DFT results

Pt (111) (Fm-3m) deposited on AlAsO4 (0001) (P3121) was studied in r²SCAN+rVV10, where its shortest film–substrate distance equals 2.08 Å and its interface dipole barrier equals 0.798 eV.
C8H7CoN3OS2 (P-1, triclinic) was studied in r²SCAN+rVV10, where its energy above the ground-state hull equals 324 meV per atom, its atomisation energy per atom equals 4.86 eV/atom and its ρ equals 1.82 g/cm^3.
YbGeI4 (C2/m, monoclinic) was studied in r²SCAN+rVV10, where its intralayer electron effective mass equals 0.40 m0, its conduction-band density-of-states effective mass equals 0.94 m0, its effective density of states in the conduction band at 300 K equals 2.3e+19 cm^-3, its energy difference between the first and second conduction bands equals 0.48 eV, its hole effective mass mp* equals 34 m0 and its in-plane hole mass equals 23 m0.
Within r2SCAN, MgPtCm2O6 (P21/c) is found to have a conduction-band effective mass along b of 1.8 m0, an effective electron mass at 14° to the ab-plane normal of 3.1 m0 and an electron mass 14° off the a-axis of 3.8 m0.
copper magnesium tin selenide (Cu2MgSnSe4) (I-4, tetragonal) was studied in HSE06, where its formation enthalpy equals -0.65 eV/atom.
Within r²SCAN+SOC, CsSrVO4 (P21/m) is found to have an electronic band gap at the r2SCAN+SOC level of 4.45 eV.
Within r2SCAN, LaTaNbIr2 (I-4m2, tetragonal) is found to have a density of states at the Fermi level of 0.62 per eV per atom.
Within r2SCAN, HfFeC (P-62m, hexagonal) is found to have a saturation magnetisation μ_0M_s of 0.12 T and a spin polarization at the Fermi level of 9 %.
Within r2SCAN, Pt3AgZn4 (Pmmm) is found to have a Bader volume averaged over Pt sites of 19.0 Å^3, a Bader volume averaged over Ag sites of 16.3 Å^3 and a Bader volume averaged over Zn sites of 10.7 Å^3.
Rh6Zn5Al (Cmmm, orthorhombic) was studied in r2SCAN, where its imaginary part of the interband dielectric function at 0.5 eV equals 29, its imaginary part of the interband dielectric function at 0.75 eV equals 16, its imaginary part of the interband dielectric function at 1 eV equals 13, its imaginary part of the interband dielectric function at 1.25 eV equals 11, its imaginary part of the interband dielectric function at 1.5 eV equals 9.4 and its imaginary part of the interband dielectric function at 2 eV equals 12.
BaMg3Au2 (P6/mmm, hexagonal) was studied in r2SCAN, where its density of states at the Fermi level equals 0.47 per eV per atom.
Zr2TaGe2 (P4/mbm, tetragonal) was studied in r2SCAN, where its real part ε1 of the complex permittivity for 633 nm light equals 4.2 and its imaginary part of the dielectric constant at a wavelength of 633 nm equals 16.
Na2Li2ZrO4 (C2/m, monoclinic) was studied in HSE06, where its theoretical lowest direct bandgap equals 5.05 eV and its theoretical electronic band gap Eg with SOC included equals 5.05 eV.
Within r2SCAN, AgFeS2 (I-42d) is found to have a ρ of 4.55 g/cm^3, an energy relative to the most stable decomposition products of -30 meV per atom and an atomisation energy per atom of 3.80 eV/atom. In experiments on it, the density is 4.53 g/cm³ (chalcopyrite).
Within r2SCAN, RuCuZnGa (Pmmm) is found to have an elastic constant C11 of 238 GPa, an elastic constant C12 of 160 GPa, an elastic constant C13 of 147 GPa, an elastic constant C22 of 314 GPa, an elastic constant C23 of 74.9 GPa and an elastic constant C33 of 283 GPa.
Within r2SCAN, Cu2Mg2O3 (P2) is found to have a ρ of 5.02 g/cm^3, an energy relative to the most stable decomposition products of 54 meV per atom, an atomisation energy per atom of 4.68 eV/atom and a DOS(EF) of 0.05 per eV per atom.